Computed values

- Nb-Au compound Nb3Au2 [No. 139], Ag_Au, 1 in 10: DFT (r2SCAN) N(E) within ~0.4 eV of EF 0.620 states/eV per atom
- CuSeO3 [P21/m]: r2SCAN+rVV10 DOS effective mass m*_DOS (holes) 5.8 m0, Nv at 300 K 3.5e+20 per cm³, valence-band separation Ev1 − Ev2 within the VBM spin channel 0.10 eV
- Sr2BrClF2 [P4mm]: DFT (r2SCAN) r2SCAN band gap before spin-orbit correction 6.16 eV
- C12H10CuN2O8 [P-1]: hybrid DFT (HSE06) calculated band gap 3.0 eV
- tungsten(VI) oxide [No. 57], holes: HSE06+SOC thermoelectric power (TEP) at 300 K with doping of 1e+18 per cubic centimetre 660 μV K⁻¹, thermoelectric power (TEP) at 300 K with doping of 1e+19 per cubic centimetre 462 μV K⁻¹, thermoelectric power (TEP) at 300 K with doping of 1e+20 per cubic centimetre 264 μV K⁻¹, thermoelectric power (TEP) at 300 K with doping of 1e+21 per cubic centimetre 90 μV K⁻¹
- Ti5VS10 [P-1]: DFT (r2SCAN) N_3d(EF) of Ti in states/(eV·Ti atom) 0.82, N_3d(EF) of V in states/(eV·V atom) 0.37, N_3p(EF) of S in states/(eV·S atom) 0.079
- lithium magnesium aluminum hydride (LiMgAlH6) [No. 173], reaction: emptying_H2: the RPA on a reaction (on r2SCAN's orbitals, with some energies from r2SCAN) (remark: from its rivals) average energy to remove all H2 in the random phase approximation 0.65 eV per molecule
- tantalum carbide (Ta3C) [No. 63], on the lattice of V3C: optB86b-vdW calculated band gap 0.0 eV